First-principles data

Hf-Ti-Zn compound HfTiZn in P4/mmm by DFT-r2SCAN → field gradient Vzz (Hf) 4.17 ×10²¹ V/m², field gradient's asymmetry (Hf) 0.00, quadrupole coupling size (Hf) 340 MHz, highest NQR line (Hf) 72.8 MHz, field gradient Vzz (Ti) 0.04 ×10²¹ V/m²